{"formula": "monolayer MoSeTe stacked on monolayer W0.5Mo0.5Te2", "xc": "r2SCAN+rVV10 with HSE06 band edges", "electron barrier from the lower sheet into the upper [eV]": 0.205}
{"formula": "monolayer GeS stacked on monolayer ZrS3", "xc": "r2SCAN+rVV10 with HSE06 band edges", "electron barrier from the lower sheet into the upper [eV]": 1.49}